Computed values

Crystal & Space group & Theory & Remark & Energy of mixing from AgNCO and CuNCO in the Cmcm structure [meV/atom] \\
\hline
CuAg3N4C4O4 & P-1 & TM & doubtful: it includes the strain energy of another functional's geometry & -0.489 \\